Simulation summary

| Crystal | Symmetry | Case | Method | Lowest zone-center optical phonon frequency (negative if imaginary) [1/cm] |
|---|---|---|---|---|
| InGa2BAs4 | R3m | -0.8% biaxial strain in the (0001) plane | PET-MAD-S 1.6 (machine-learned potential) | 43.22 |
| Ga2LiRbS4 | I-4 | +2% biaxial strain in the (100) plane | PBEsol | 50.32 |